First-principles data

NpMgKTe3 in #11 was studied in r²SCAN+rVV10, where its unit cell volume equals 440.0 Å³, its number of formula units Z equals 2 and its volume per atom equals 36.67 Å³.
SnBi4O7 in P-3m1 was studied in rVV10, where its unit cell volume equals 207.1 Å³ and its number of formula units Z equals 1.
Within r2SCAN meta-GGA, ReKCl4F2 in #139 is found to have a unit cell volume of 532.6 Å³, a number of atoms in the cell of 16 and a volume per atom of 33.29 Å³.
Within MACE-MPA-0 (machine-learned potential), Fe2TaSc2 in #65 is found to have a unit cell volume (Z = 2) of 172.1 Å³ and a volume per atom of 17.21 Å³.
Within r²SCAN+rVV10, Li2CdGeO4 in Pmn21 is found to have a unit cell volume of 183.0 Å³ and a number of atoms in the cell of 16.
Within r2SCAN meta-GGA, Y4SiS3 in #139 is found to have a unit cell volume (Z = 2) of 355.0 Å³ and a volume per atom of 22.19 Å³.
CoPtZrHf in #216 was studied in HSE06 hybrid DFT, where its unit cell volume equals 284.4 Å³, its number of formula units Z equals 4 and its volume per atom equals 17.77 Å³.
Al3SbS4Se2 in Cm was studied in r2SCAN meta-GGA, where its unit cell volume equals 526.7 Å³ and its number of formula units Z equals 2.
Within r2SCAN meta-GGA, K2Dy(CO3)(PO4) in P21/m is found to have a unit cell volume of 398.4 Å³ and a number of atoms in the cell of 24.
ZrCa3Si2O9 in #14 was studied in BLYP, where its unit cell volume equals 823.8 Å³, its number of atoms in the cell equals 60 and its volume per atom equals 13.73 Å³.
Within r2SCAN meta-GGA, In2AsAlN4 in #82 is found to have a unit cell volume of 226.3 Å³ and a number of formula units Z of 2.
Within MACE-MPA-0 (machine-learned potential), LaTaO4 in P2/c is found to have a unit cell volume of 168.9 Å³ and a number of formula units Z of 2.
Within r2SCAN meta-GGA, Sr4InAl3 in Pmm2 is found to have a unit cell volume of 276.4 Å³ and a number of formula units Z of 1.
CrGe4 in #123 was studied in r2SCAN meta-GGA, where its unit cell volume equals 88.25 Å³ and its number of atoms in the cell equals 5.
Within HSEsol+SOC, Al6AuSr in #123 is found to have a unit cell volume of 159.8 Å³, a number of formula units Z of 1 and a volume per atom of 19.98 Å³.
AlSc2Ge2 in #12 was studied in r2SCAN meta-GGA, where its unit cell volume equals 368.4 Å³ and its number of formula units Z equals 4.
SnCo4Zr3 in #139 was studied in r2SCAN meta-GGA, where its unit cell volume equals 257.4 Å³ and its number of formula units Z equals 2.
Within r²SCAN+rVV10, SnMgBi2O6 in #146 is found to have a unit cell volume (hexagonal axes) of 393.9 Å³, a number of atoms in the cell of 30 and a volume per atom of 13.13 Å³.
Li6Zr2O7 in C2/c was studied in r2SCAN meta-GGA, where its unit cell volume equals 625.2 Å³ and its number of formula units Z equals 4.
Sn5Si7 in #156 was studied in PET-OMAD-S (machine-learned potential), where its unit cell volume (12 atoms) equals 306.7 Å³ and its volume per atom equals 25.56 Å³.
NbNiO4 in #109 was studied in r2SCAN meta-GGA, where its unit cell volume equals 254.9 Å³ and its number of formula units Z equals 4.
CrCl2·2H2O in #12 was studied in r²SCAN+rVV10, where its unit cell volume equals 223.4 Å³, its number of formula units Z equals 2 and its volume per atom equals 12.41 Å³.
WBeCa2N4 in #82 was studied in DFT (PBE), where its unit cell volume (16 atoms) equals 215.7 Å³.
NaFeO(SO4) in C2/c was studied in r2SCAN meta-GGA, where its unit cell volume equals 366.1 Å³ and its number of formula units Z equals 4.
Cu2SiSe2Te in #44 was studied in DFT (PBEsol), where its unit cell volume (12 atoms) equals 263.7 Å³ and its volume per atom equals 21.98 Å³.
L21 AlCo2Mn was studied in DFT (PBEsol), where its unit cell volume equals 178.0 Å³, its number of formula units Z equals 4 and its volume per atom equals 11.12 Å³.
CrCuO2 in #166 was studied in CHGNet 0.3.0 (machine-learned potential) (remark: not the ground state), where its unit cell volume (hexagonal axes, 12 atoms) equals 137.9 Å³.
Within DFT (PBEsol), LaHO2 in #11 is found to have a unit cell volume of 104.6 Å³ and a number of atoms in the cell of 8.
Mo2NiPt8 in C2/m was studied in r2SCAN meta-GGA, where its unit cell volume equals 328.0 Å³ and its number of formula units Z equals 2.
Within r2SCAN meta-GGA, Mn5Si in #12 is found to have a unit cell volume of 150.4 Å³ and a number of atoms in the cell of 12.
NiMn3Ca2As4 in #115 was studied in DFT (PBEsol), where its unit cell volume (Z = 1) equals 174.3 Å³ and its volume per atom equals 17.43 Å³.
Ga2AgAsTe2 in #119 was studied in HSE06 hybrid DFT, where its unit cell volume equals 336.6 Å³ and its number of formula units Z equals 2.